Computed values

compound & space group & theory & result \\
\hline
Ge2 Nb2 Ti1 & P4/mbm, #127 & DFT (r2SCAN) & interband contribution to ε2 at 3 eV 17; interband contribution to ε2 at 5 eV 12 \\
B2 Ca1 La1 Pt8 & P6/mmm, #191 & DFT (r2SCAN) & interband contribution to ε2 at 3 eV 15; interband contribution to ε2 at 5 eV 5.9 \\
Nb2Ru3Zn2 & C2/m & DFT (r2SCAN) & interband contribution to ε2 at 3 eV 34; interband contribution to ε2 at 5 eV 12 \\
K3Pd3P2 & R-3m & DFT (r2SCAN) & interband contribution to ε2 at 3 eV 2.9; interband contribution to ε2 at 5 eV 4.2 \\
Pd1 Sr1 Zn1 & P-6m2, #187 & DFT (r2SCAN) & interband contribution to ε2 at 3 eV 6.5; interband contribution to ε2 at 5 eV 2.4 \\
Fe4Ir2InSi & P-4m2 & DFT (r2SCAN) & interband contribution to ε2 at 3 eV 14; interband contribution to ε2 at 5 eV 8.7 \\
Ga1 Hf4 Se8 & R-3m, #166 & r2SCAN+rVV10 & interband contribution to ε2 at 0.5 eV 3.3; interband contribution to ε2 at 0.75 eV 1.2; interband contribution to ε2 at 1 eV 1.0; interband contribution to ε2 at 1.25 eV 1.1; interband contribution to ε2 at 1.5 eV 1.5; interband contribution to ε2 at 2 eV 4.2 \\
Bi3 Ca4 & I-43d, #220 & r2SCAN+rVV10 & interband contribution to ε2 at 3 eV 13; interband contribution to ε2 at 5 eV 8.7 \\
Mg3 Rh4 Ti1 & R-3m, #166 & DFT (r2SCAN) & interband contribution to ε2 at 0.5 eV 49; interband contribution to ε2 at 0.75 eV 47; interband contribution to ε2 at 1 eV 16; interband contribution to ε2 at 1.25 eV 17; interband contribution to ε2 at 1.5 eV 20; interband contribution to ε2 at 2 eV 21 \\
In1 Ti8 & I4/mmm, #139 & DFT (r2SCAN) & interband contribution to ε2 at 3 eV 16; interband contribution to ε2 at 5 eV 5.2 \\
Sc4RhPd2 & R-3m & DFT (r2SCAN) & interband contribution to ε2 at 0.5 eV 53; interband contribution to ε2 at 0.75 eV 52; interband contribution to ε2 at 1 eV 42; interband contribution to ε2 at 1.25 eV 26; interband contribution to ε2 at 1.5 eV 17; interband contribution to ε2 at 2 eV 13 \\
Y6RhPt5 & Immm & DFT (r2SCAN) & interband contribution to ε2 at 0.5 eV 18; interband contribution to ε2 at 0.75 eV 7.7; interband contribution to ε2 at 1 eV 6.3; interband contribution to ε2 at 1.25 eV 11; interband contribution to ε2 at 1.5 eV 13; interband contribution to ε2 at 2 eV 9.0 \\
Ca1 Co1 Ga6 & P4/mmm, #123 & DFT (r2SCAN) & interband contribution to ε2 at 0.5 eV 80; interband contribution to ε2 at 0.75 eV 49; interband contribution to ε2 at 1 eV 41; interband contribution to ε2 at 1.25 eV 19; interband contribution to ε2 at 1.5 eV 14; interband contribution to ε2 at 2 eV 26 \\
Mo2Pd3 & I4/mmm & DFT (r2SCAN) & interband contribution to ε2 at 3 eV 20; interband contribution to ε2 at 5 eV 8.7 \\
Co1 La2 Mg1 Sn1 & P4/mmm, #123 & DFT (r2SCAN) & interband contribution to ε2 at 0.5 eV 47; interband contribution to ε2 at 0.75 eV 51; interband contribution to ε2 at 1 eV 51; interband contribution to ε2 at 1.25 eV 33; interband contribution to ε2 at 1.5 eV 17; interband contribution to ε2 at 2 eV 14 \\
As1 Pt1 S1 & Pca21, #29 & DFT (r2SCAN) & interband contribution to ε2 at 3 eV 13; interband contribution to ε2 at 5 eV 10 \\
B2 Ir2 La3 N3 & I4/mmm, #139 & DFT (r2SCAN) & interband contribution to ε2 at 3 eV 11; interband contribution to ε2 at 5 eV 7.4 \\
Sc2RuGe & P4/mmm & DFT (r2SCAN) & interband contribution to ε2 at 0.5 eV 4.9; interband contribution to ε2 at 0.75 eV 28; interband contribution to ε2 at 1 eV 36; interband contribution to ε2 at 1.25 eV 41; interband contribution to ε2 at 1.5 eV 34; interband contribution to ε2 at 2 eV 22 \\
Ga1 Nb2 Pt1 & Pmmm, #47 & DFT (r2SCAN) & interband contribution to ε2 at 3 eV 20; interband contribution to ε2 at 5 eV 11 \\
Pt7 Si2 Sn1 & I4/mmm, #139 & DFT (r2SCAN) & interband contribution to ε2 at 3 eV 15; interband contribution to ε2 at 5 eV 7.7 \\
SrCaAl2 & Cmcm & DFT (r2SCAN) & interband contribution to ε2 at 0.5 eV 52; interband contribution to ε2 at 0.75 eV 26; interband contribution to ε2 at 1 eV 14; interband contribution to ε2 at 1.25 eV 15; interband contribution to ε2 at 1.5 eV 12; interband contribution to ε2 at 2 eV 16 \\
Y2NiIr3P4 & P-4m2 & DFT (r2SCAN) & interband contribution to ε2 at 0.5 eV 59; interband contribution to ε2 at 0.75 eV 33; interband contribution to ε2 at 1 eV 26; interband contribution to ε2 at 1.25 eV 19; interband contribution to ε2 at 1.5 eV 16; interband contribution to ε2 at 2 eV 11 \\
VCoNiIr & Pmmm & DFT (r2SCAN) & interband contribution to ε2 at 0.5 eV 46; interband contribution to ε2 at 0.75 eV 49; interband contribution to ε2 at 1 eV 53; interband contribution to ε2 at 1.25 eV 53; interband contribution to ε2 at 1.5 eV 62; interband contribution to ε2 at 2 eV 51 \\
Ba3 Rh2 Zn4 & C2/m, #12 & DFT (r2SCAN) & interband contribution to ε2 at 0.5 eV 54; interband contribution to ε2 at 0.75 eV 32; interband contribution to ε2 at 1 eV 21; interband contribution to ε2 at 1.25 eV 18; interband contribution to ε2 at 1.5 eV 19; interband contribution to ε2 at 2 eV 17 \\
Mg2Pd2In & R-3m & DFT (r2SCAN) & interband contribution to ε2 at 3 eV 9.6; interband contribution to ε2 at 5 eV 4.9 \\
Ag2 Ca2 Zn15 & R-3m, #166 & DFT (r2SCAN) & interband contribution to ε2 at 3 eV 12; interband contribution to ε2 at 5 eV 4.4 \\
Ag2 Ga1 Sn1 Te4 & Fmm2, #42 & r2SCAN+rVV10 & interband contribution to ε2 at 3 eV 6.8; interband contribution to ε2 at 5 eV 9.4 \\
Zr5Al2Te2 & Cmce & DFT (r2SCAN) & interband contribution to ε2 at 0.5 eV 66; interband contribution to ε2 at 0.75 eV 44; interband contribution to ε2 at 1 eV 32; interband contribution to ε2 at 1.25 eV 25; interband contribution to ε2 at 1.5 eV 21; interband contribution to ε2 at 2 eV 16 \\
Ca2 Ga1 P1 Sb1 & P21/m, #11 & r2SCAN+rVV10 & interband contribution to ε2 at 0.5 eV 2.8; interband contribution to ε2 at 0.75 eV 2.5; interband contribution to ε2 at 1 eV 2.3; interband contribution to ε2 at 1.25 eV 5.2; interband contribution to ε2 at 1.5 eV 6.4; interband contribution to ε2 at 2 eV 9.0 \\
Al11 Mn4 & P-1, #2 & DFT (r2SCAN) & interband contribution to ε2 at 0.5 eV 33; interband contribution to ε2 at 0.75 eV 29; interband contribution to ε2 at 1 eV 28; interband contribution to ε2 at 1.25 eV 26; interband contribution to ε2 at 1.5 eV 27; interband contribution to ε2 at 2 eV 25 \\
P1 Zr3 & Pnma, #62 & DFT (r2SCAN) & interband contribution to ε2 at 3 eV 15; interband contribution to ε2 at 5 eV 9.0 \\
Pd2 Sb1 Zr1 & P63/mmc, #194 & DFT (r2SCAN) & interband contribution to ε2 at 0.5 eV 11; interband contribution to ε2 at 0.75 eV 24; interband contribution to ε2 at 1 eV 29; interband contribution to ε2 at 1.25 eV 19; interband contribution to ε2 at 1.5 eV 18; interband contribution to ε2 at 2 eV 18 \\